DFT results

Calculations on VBO4 (I-4) with DFT (r2SCAN) (remark: signs depend on the cell's orientation) yield a r13 (electronic contribution) of 2.44 pm/V, a r51 (electronic contribution) of 2.41 pm/V, a r63 (electronic contribution) of -1.25 pm/V and a r41 (electronic contribution) of -1.23 pm/V.
With DFT (r2SCAN), we obtain for Cu₃TaSe₂S₂ (No. 35) (remark: signs depend on the cell's orientation) a r51 (electronic contribution) of -0.95 pm/V, a r13 (electronic contribution) of -0.93 pm/V, a r23 (electronic contribution) of 0.71 pm/V, a r33 (electronic contribution) of 0.63 pm/V and a r42 (electronic contribution) of 0.71 pm/V.
Calculations on TiP2S6 (Fdd2) with DFT (r2SCAN) (remark: signs depend on the cell's orientation) yield a r23 (electronic contribution) of 5.39 pm/V, a r33 (electronic contribution) of -3.55 pm/V, a r42 (electronic contribution) of 4.07 pm/V, a r13 (electronic contribution) of 1.63 pm/V and a r51 (electronic contribution) of 0.98 pm/V.
With r2SCAN and r2SCAN+rVV10, we obtain for K₆InTe₄Cl (No. 186) (remark: signs depend on the cell's orientation) a r33 (electronic contribution) of -3.38 pm/V, a r51 (electronic contribution) of 0.32 pm/V and a r13 (electronic contribution) of 0.33 pm/V.
Calculations on CuAlBr4 (P-42c) with r2SCAN and r2SCAN+rVV10 (remark: signs depend on the cell's orientation) yield a r63 (electronic contribution) of 0.10 pm/V and a r41 (electronic contribution) of 0.10 pm/V.
With DFT (r2SCAN), we obtain for CaMg₂WN₄ (No. 31) (remark: signs depend on the cell's orientation) a r13 (electronic contribution) of -0.85 pm/V, a r51 (electronic contribution) of -0.84 pm/V, a r33 (electronic contribution) of 0.53 pm/V, a r42 (electronic contribution) of -0.54 pm/V and a r23 (electronic contribution) of -0.57 pm/V.
With r2SCAN and r2SCAN+rVV10, we obtain for HfZrSeS₅ (No. 6) (remark: signs depend on the cell's orientation) a r11 (electronic contribution) of 5.59 pm/V, a r33 (electronic contribution) of 0.72 pm/V, a r21 (electronic contribution) of 0.32 pm/V, a r62 (electronic contribution) of 0.32 pm/V, a r51 (electronic contribution) of -0.63 pm/V and a r13 (electronic contribution) of -0.31 pm/V.
Calculations on SrCaMgP₂ (No. 36) with r2SCAN and r2SCAN+rVV10 (remark: signs depend on the cell's orientation) yield a r23 (electronic contribution) of -0.64 pm/V, a r33 (electronic contribution) of 0.91 pm/V, a r42 (electronic contribution) of -0.63 pm/V, a r13 (electronic contribution) of 0.42 pm/V and a r51 (electronic contribution) of 0.43 pm/V.
With DFT (r2SCAN), we obtain for Ag2MgSnS4 (P-42m) (remark: signs depend on the cell's orientation) a r41 (electronic contribution) of -0.53 pm/V and a r63 (electronic contribution) of -0.59 pm/V.
Calculations on Cu₂CrS₄ (No. 121) with r2SCAN and r2SCAN+rVV10 (remark: signs depend on the cell's orientation) yield a r41 (electronic contribution) of -6.05 pm/V and a r63 (electronic contribution) of -4.18 pm/V.
With DFT (r2SCAN), we obtain for MgHgS2 (P3m1) (remark: signs depend on the cell's orientation) a r22 (electronic contribution) of 2.94 pm/V, a r33 (electronic contribution) of 2.38 pm/V, a r13 (electronic contribution) of 0.12 pm/V and a r51 (electronic contribution) of 0.13 pm/V.
Calculations on Na₆WP₄ (No. 186) with DFT (r2SCAN) (remark: signs depend on the cell's orientation) yield a r33 (electronic contribution) of -6.75 pm/V, a r13 (electronic contribution) of -0.45 pm/V and a r51 (electronic contribution) of -0.40 pm/V.
With r2SCAN and r2SCAN+rVV10, we obtain for MoTeSe (R3m) (remark: signs depend on the cell's orientation) a r33 (electronic contribution) of 7.18 pm/V, a r51 (electronic contribution) of 0.23 pm/V, a r13 (electronic contribution) of 0.10 pm/V and a r22 (electronic contribution) of -0.16 pm/V.
With r2SCAN and r2SCAN+rVV10, we obtain for MgZn₂Te₃ (No. 9) (remark: signs depend on the cell's orientation) a r33 (electronic contribution) of 3.54 pm/V, a r11 (electronic contribution) of -2.39 pm/V, a r62 (electronic contribution) of 2.39 pm/V, a r21 (electronic contribution) of 2.40 pm/V, a r42 (electronic contribution) of -1.71 pm/V and a r23 (electronic contribution) of -1.73 pm/V.
Calculations on Zn₂Sn₃O₈ (No. 186) with DFT (r2SCAN) (remark: signs depend on the cell's orientation) yield a r33 (electronic contribution) of 0.32 pm/V, a r51 (electronic contribution) of -0.27 pm/V and a r13 (electronic contribution) of -0.23 pm/V.
Calculations on selenium disulfide (No. 1) with r2SCAN and r2SCAN+rVV10 (remark: signs depend on the cell's orientation) yield a r62 (electronic contribution) of 2.36 pm/V, a r21 (electronic contribution) of 1.90 pm/V, a r22 (electronic contribution) of 1.12 pm/V, a r52 (electronic contribution) of -1.39 pm/V, a r63 (electronic contribution) of -1.56 pm/V and a r41 (electronic contribution) of -1.12 pm/V.
Calculations on chalcopyrite InAlAs₂ with r2SCAN and r2SCAN+rVV10 (remark: signs depend on the cell's orientation) yield a r63 (electronic contribution) of -2.60 pm/V and a r41 (electronic contribution) of -2.67 pm/V.
Calculations on Ba₃Sn₂ (No. 96) with DFT (r2SCAN) (remark: signs depend on the cell's orientation) yield a r41 (electronic contribution) of 0.00 pm/V.
Calculations on Ca₂YSbO₆ (No. 146) with DFT (r2SCAN) (remark: signs depend on the cell's orientation) yield a r33 (electronic contribution) of 0.51 pm/V, a r22 (electronic contribution) of -0.36 pm/V, a r41 (electronic contribution) of 0.00 pm/V, a r11 (electronic contribution) of 0.00 pm/V, a r51 (electronic contribution) of -0.07 pm/V and a r13 (electronic contribution) of -0.07 pm/V.
With DFT (r2SCAN), we obtain for ZnTi(SO₄)₃ (No. 161) (remark: signs depend on the cell's orientation) a r13 (electronic contribution) of -1.59 pm/V, a r33 (electronic contribution) of 1.15 pm/V, a r22 (electronic contribution) of -1.24 pm/V and a r51 (electronic contribution) of -1.55 pm/V.
Calculations on Zn₂SnSiN₄ (No. 82) with DFT (r2SCAN) (remark: signs depend on the cell's orientation) yield a r51 (electronic contribution) of 0.61 pm/V, a r13 (electronic contribution) of 0.61 pm/V, a r41 (electronic contribution) of 0.40 pm/V and a r63 (electronic contribution) of 0.40 pm/V.
Calculations on Mg3Te2Se (Cc) with r2SCAN and r2SCAN+rVV10 (remark: signs depend on the cell's orientation) yield a r33 (electronic contribution) of 1.54 pm/V, a r11 (electronic contribution) of -1.06 pm/V, a r62 (electronic contribution) of 1.06 pm/V, a r21 (electronic contribution) of 1.06 pm/V, a r42 (electronic contribution) of -0.75 pm/V and a r51 (electronic contribution) of -0.74 pm/V.
Calculations on pabstite (BaSnSi₃O₉) with DFT (r2SCAN) (remark: signs depend on the cell's orientation) yield a r22 (electronic contribution) of -0.31 pm/V.
With DFT (r2SCAN), we obtain for GaAlO₃ (No. 33) (remark: signs depend on the cell's orientation) a r51 (electronic contribution) of -0.05 pm/V, a r23 (electronic contribution) of 0.08 pm/V, a r33 (electronic contribution) of -0.19 pm/V, a r42 (electronic contribution) of 0.08 pm/V and a r13 (electronic contribution) of -0.05 pm/V.